Task: estimate the r2SCAN+rVV10 result for triclinic C11H9BrCl2O2 (#2).
Answer: volume of the conventional unit cell (50 atoms) 571.5 Å³

Task: estimate the RPBE result for monoclinic Sc2InBN4 (#8) (remark: doubtful: this method may have relaxed the cell to another structure than the given one).
Answer: volume of the conventional unit cell 242.3 Å³ and number of formula units Z 2

Q: What does DFT-HSE06 give for orthorhombic MgGa2SnN4 (magnesium gallium tin nitride) (#25)?
A: The volume of the conventional unit cell (8 atoms) is 100.9 Å³.

Task: estimate the SevenNet-0 (machine-learned potential) result for rhombohedral SrVF6 (strontium vanadium fluoride) (#166).
Answer: volume of the conventional unit cell (hexagonal axes, 24 atoms) 322.3 Å³ and volume per atom 13.43 Å³

Q: What does DFT-PBEsol give for monoclinic PbSn5Se6 (lead tin selenide) (#12)?
A: The volume of the conventional unit cell is 639.2 Å³ and the number of formula units Z is 2.

Q: What does DFT-r2SCAN give for YScNb2O8 (I-4)?
A: The volume of the conventional unit cell is 279.9 Å³ and the number of formula units Z is 2.

Task: estimate the r2SCAN+rVV10 result for Mo2SiS6 (P-3m1).
Answer: volume of the conventional unit cell (9 atoms) 162.9 Å³

Q: What does OFR2 give for tetragonal Au-Ni-Bi compound Au6NiBi (#123)?
A: The volume of the conventional unit cell (8 atoms) is 142.3 Å³ and the volume per atom is 17.79 Å³.